First-principles data

* TaNi₂Te₃ (No. 11): rVV10 unit cell volume 282.5 Å³, number of formula units Z 2, volume per atom 23.54 Å³
* D022 HfGa3 (I4/mmm): r2SCAN meta-GGA unit cell volume (8 atoms) 134.3 Å³
* TiPdSi (No. 186): AM05 unit cell volume (6 atoms) 88.50 Å³, volume per atom 14.75 Å³
* Cd₃Zn₂STe₄ (No. 44): PET-OMAD-S (machine-learned potential) unit cell volume 593.4 Å³, number of formula units Z 2, volume per atom 29.67 Å³
* Zr₂InMg (No. 123): r2SCAN+SOC unit cell volume (Z = 1) 88.88 Å³
* Li₂MnF₄ (No. 41): r2SCAN+U unit cell volume (28 atoms) 332.9 Å³
* BaZnInGa₂ (No. 44): HSE12s unit cell volume (Z = 2) 242.7 Å³
* BaSr₂MgTe₄ (No. 74): SevenNet-l3i5 (machine-learned potential) unit cell volume 1188 Å³, number of formula units Z 4, volume per atom 37.11 Å³
* Sc7In3 (Immm): r2SCAN meta-GGA unit cell volume 463.6 Å³, number of formula units Z 2
* AlB₃N₄ (No. 44): rev-vdW-DF2 unit cell volume 323.6 Å³, number of atoms in the cell 32
* SrCuSbOSe₂ (No. 11): r2SCAN+rVV10 unit cell volume (Z = 2) 249.6 Å³, volume per atom 20.80 Å³
* Au₂SnGeTe₄ (No. 42): r2SCAN meta-GGA unit cell volume 1027 Å³, number of formula units Z 4
* W₃Ga (No. 53): r2SCAN meta-GGA unit cell volume 249.8 Å³, number of formula units Z 4
* BiAuCl6 (P-1): r2SCAN+rVV10 unit cell volume 846.1 Å³, number of atoms in the cell 32, volume per atom 26.44 Å³
* In₅AlGa₂N₈ (No. 8): r2SCAN meta-GGA unit cell volume 440.1 Å³, number of atoms in the cell 32, volume per atom 13.75 Å³
* ZrPt₂S₃Se₃ (No. 156): rVV10 unit cell volume 195.1 Å³, number of atoms in the cell 9
* MnNiAl₂ (No. 123): r2SCAN meta-GGA unit cell volume (Z = 1) 51.12 Å³
* Mg₅PdAl (No. 123): BLYP unit cell volume 150.1 Å³, number of formula units Z 1, volume per atom 21.45 Å³
* NiRh2Al3 (P-3m1): r2SCAN meta-GGA unit cell volume (6 atoms) 76.98 Å³, volume per atom 12.83 Å³
* Ti3Sn (Cmcm): r2SCAN meta-GGA unit cell volume 289.0 Å³, number of atoms in the cell 16
* Al₃TaO₇ (No. 20): GGA-PBEsol unit cell volume (Z = 4) 441.0 Å³, volume per atom 10.02 Å³
* Ni₄AgSn₂Sb (No. 139): HSE06 hybrid DFT unit cell volume 272.4 Å³, number of formula units Z 2, volume per atom 17.02 Å³
* Zr₂MoGe₆ (No. 21): DFT-LDA unit cell volume (Z = 2) 293.7 Å³
* LaNi2BiC (Cmcm): HSE06 hybrid DFT unit cell volume (Z = 4) 357.0 Å³
* NaLi₂RhCl₆ (No. 146): r2SCAN meta-GGA unit cell volume (hexagonal axes, 30 atoms) 612.9 Å³
* Sr₂TiRuO₆ (No. 123): GGA-PBEsol (remark: doubtful) unit cell volume (Z = 1) 118.3 Å³
* Ag8BeAl7O16 (R-3m): r2SCAN meta-GGA unit cell volume (hexagonal axes, Z = 3) 1039 Å³
* FeInO3 (R32): MACE-MPA-0 (machine-learned potential) unit cell volume (hexagonal axes) 358.2 Å³, number of formula units Z 6
* La₂VAsO₈ (No. 119): HSE06 hybrid DFT unit cell volume (24 atoms) 360.9 Å³
* MgZrIrAl (No. 216): DFT-LDA unit cell volume (16 atoms) 254.4 Å³
* Co2Mn5S8 (Cm): r2SCAN meta-GGA unit cell volume (30 atoms) 620.4 Å³
* CaMg₃F₈ (No. 221): PET-MAD-S 1.6 (machine-learned potential) unit cell volume 129.7 Å³, number of atoms in the cell 12, volume per atom 10.81 Å³